First-principles data

compound, symmetry, case, functional, remark, defect formation enthalpy with the Fermi energy at midgap [eV]
monoclinic O20 Sn9 Ti1, "C2/m, No. 12", "Ti antisite on the Sn site (TiSn), 4i site at (0.2, 0, 0.2), under the growth conditions most favorable for the defect", r²SCAN with HSE06 band edges, -, 0.24
orthorhombic Cd1 Li2 S4 Si1, "Pmn2_1, No. 31", "Mg replacing Li (MgLi), growth conditions giving the lowest defect formation energy", r²SCAN with HSE06 band edges, further charges may be stable, 0.06
RhSbS3, Pnma, "interstitial S, in the growth that favours it most", r²SCAN with HSE06 band edges, further charges may be stable, 1.78
InSe3, P1, "F on Se's site, site 1a at 0.56 0.9 0.86, in the growth that favours it most", r²SCAN+rVV10 with HSE06 band edges, -, 0.91
rhombohedral ordered ZnTe0.25Se0.75, "R3m, No. 160", "N replacing Se (NSe), 3a site (0, 0, 0.06), most favorable growth conditions for the defect", r²SCAN+rVV10 with HSE06 band edges, -, 1.33
wolframite-type MgMoO4, -, "O self-interstitial (O_i), growth conditions giving the lowest defect formation energy", r²SCAN with HSE06 band edges, -, 3.29
tetragonal ordered Mg0.5Zn0.5Se, "I-42d, No. 122", "Se monovacancy (VSe), growth conditions giving the lowest defect formation energy", r²SCAN+rVV10 with HSE06 band edges, -, 2.43
tetragonal Ag2 Ca1 O4, "I4_1/a, No. 88", "Ni replacing Ca (NiCa), host decomposition products as atomic reservoirs", r²SCAN with HSE06 band edges, -, 2.38
tetragonal Ba1 La2 S5 Zn1, "I4/mcm, No. 140", "F replacing S (FS), Wyckoff position 4c at (0, 0, 0), growth conditions giving the defect its lowest formation energy", r²SCAN with HSE06 band edges, -, 0.13
monoclinic Bi6 O15 P2 Zn1, "C2, No. 5", "Bi antisite on the Zn site (BiZn), growth conditions giving the lowest defect formation energy", r²SCAN with HSE06 band edges, further charges may be stable, 0.08
triclinic Ge2 Lu2 O7, "P-1, No. 2", "Ge antisite on the Lu site (GeLu), 2i site at (0.23, 0.45, 0.24), under the growth conditions most favorable for the defect", r²SCAN with HSE06 band edges, -, 1.27
C22H14, P21, "Si on C's site, site 2a at 0.45 0.62 0.85, in equilibrium with the phases into which the crystal would decompose", r²SCAN+rVV10 with HSE06 band edges, -, 2.48